| Formula | Space group | Theory | Result |
|---|---|---|---|
| YMgGe | I4/mmm | r2SCAN meta-GGA | wavelength of the reflectance dip 410 nm; reflectance R(λ_dip) 39 % |
| CsIO₄ | Pnma | r2SCAN meta-GGA | B/G 2.25; longitudinal wave speed c_L 2.51 km/s; shear-wave speed c_s 1.33 km/s; Debye sound velocity v_D 1.48 km/s; Debye temperature 160 K; minimum lattice contribution to the thermal conductivity 0.38 W/mK |